Calculated properties

Crystal; Symmetry; System; Method; Computed energy separation between the highest filled and lowest empty states [eV]
Ga2Al2PSb3; Pm, no. 6; Sn(Sb) defect (site 3 of 3), x_Sn = 16.7%; PBEsol; 0.000